Simulation summary

| formula | symmetry | functional | remark | result |
|---|---|---|---|---|
| monoclinic ordered Mg₀.₅Zn₀.₅Cl₂ | #10 | MACE-MPA-0+D3(BJ) (machine-learned potential) | - | volume of the conventional unit cell (6 atoms) 131.3 Å³ |
| rhombohedral SiSb | #160 | LDA | - | cell volume (hexagonal axes, Z = 6) 321.9 Å³; volume per atom 26.83 Å³ |
| rhombohedral ordered InAs₀.₅Sb₀.₅ | #160 | MACE-MPA-0 (machine-learned potential) | - | cell volume (hexagonal axes, 24 atoms) 789.7 Å³ |
| orthorhombic Ba₄AlSi₃ | #38 | r2SCAN | - | cell volume V 1065 Å³; number of formula units Z 4 |
| rhombohedral LiSc₄Se₅ | #166 | r2SCAN+rVV10 | - | volume of the conventional unit cell (hexagonal axes, Z = 3) 605.1 Å³ |
| V3Ru | Immm | r2SCAN+SOC | - | unit cell volume (Z = 2) 105.3 Å³ |
| PtPdNi2Si4 | Pm | PET-OMat-S (machine-learned potential) | - | unit cell volume (8 atoms) 109.7 Å³ |
| wurtzite zinc telluride | #186 | PBE+D3(BJ) | - | unit cell volume 111.9 Å³; number of formula units Z 2 |
| cubic SrAl₂O₄ (strontium aluminate) | #227 | r2SCAN | - | unit cell volume 648.8 Å³; number of formula units Z 8 |
| tetragonal LaAl₄ | #139 | r2SCAN | - | volume of the unit cell 212.0 Å³; number of formula units Z 2 |
| monoclinic Li₅CuFe₂O₈ | #3 | r2SCAN+U | - | volume of the unit cell (Z = 1) 136.6 Å³ |
| orthorhombic MgHg₂S₃ | #36 | r2SCAN | - | volume of the conventional unit cell 595.9 Å³; number of formula units Z 4 |
| monoclinic Ta₃Ge₅As | #5 | r2SCAN | - | cell volume V (Z = 2) 290.3 Å³ |
| ZnCrP2O7 | P-1 | r2SCAN+U | - | volume of the unit cell 244.4 Å³; number of atoms in the cell 22 |
| MgRhNiIn | F-43m | PBEsol | - | unit cell volume (Z = 4) 237.9 Å³; volume per atom 14.87 Å³ |
| cubic InV₄NiSe₈ | #216 | PET-OMat-S (machine-learned potential) | - | unit cell volume (56 atoms) 1188 Å³ |
| orthorhombic CrOCl (chromium(III) oxychloride) | #59 | revPBE | it relaxed far from the starting structure | volume of the unit cell 128.0 Å³; number of atoms in the cell 6 |
| tetragonal zirconia | - | r2SCAN | - | cell volume (Z = 2) 67.80 Å³ |
| rhombohedral NaInO₂ (sodium indate) | #166 | r2SCAN | - | volume of the conventional unit cell (hexagonal axes) 148.4 Å³; number of formula units Z 3; volume per atom 12.37 Å³ |
| monoclinic Sc₂SnO₅ | #15 | r2SCAN+rVV10 | - | unit cell volume (32 atoms) 372.2 Å³; volume per atom 11.63 Å³ |
| Zr2S3Te | P3m1 | optB88-vdW | - | conventional cell volume 150.7 Å³; number of formula units Z 1; volume per atom 25.12 Å³ |
| trigonal AgCuSn₂ | #164 | WC | - | unit-cell volume 81.69 Å³; number of atoms in the cell 4 |
| orthorhombic NaCdSb | #62 | HSEsol | - | unit cell volume 315.1 Å³; number of formula units Z 4 |
| BaInGaTe4 | P-42m | PBEsol | - | unit-cell volume 490.0 Å³; number of atoms in the cell 14; volume per atom 35.00 Å³ |